Computed values

At the r2SCAN+rVV10 level, trigonal Rb2NaIrCl6 (P-3m1, No. 164) shows a pressure coefficient of the band gap dE_g/dP of -91.5 meV/GPa, a computed band-gap deformation potential dE_g/d ln V of 1.18 eV, a computed change in the smallest direct energy gap per unit volumetric strain of 1.21 eV and a bulk modulus under hydrostatic loading of 12.8 GPa. According to r2SCAN meta-GGA, Cu3F8 (P21/c) has a pressure coefficient of the band gap dE_g/dP of -77.0 meV/GPa, a computed band-gap deformation potential dE_g/d ln V of 2.32 eV, a computed change in the smallest direct energy gap per unit volumetric strain of 0.84 eV, a d(log moment)/d(log volume) of 0.09 and a bulk modulus under hydrostatic loading of 30.2 GPa. According to r2SCAN meta-GGA, monoclinic ScV3O9 (C2/c, No. 15) has a pressure coefficient of the band gap dE_g/dP of 18.1 meV/GPa, a computed band-gap deformation potential dE_g/d ln V of -0.59 eV, a computed change in the smallest direct energy gap per unit volumetric strain of -0.33 eV and a bulk modulus under hydrostatic loading of 32.7 GPa. According to r2SCAN meta-GGA, Ho(CH3ON)2(HCO2)3 (C2) (remark: 4f levels left out) has a pressure coefficient of the band gap dE_g/dP of 22.8 meV/GPa, a computed band-gap deformation potential dE_g/d ln V of -0.87 eV, a computed change in the smallest direct energy gap per unit volumetric strain of -0.67 eV and a bulk modulus under hydrostatic loading of 38.3 GPa.